First-principles data

Compound  Symmetry  Theory  Energy relative to the I-42d phase [meV per atom]
copper indium disulfide  R3m, rhombohedral  vdW-DF2  55.96